Calculations on cubic BaSnO3 (Pm-3m) with AM05 yield an optical birefringence (extraordinary minus ordinary) of 0.000.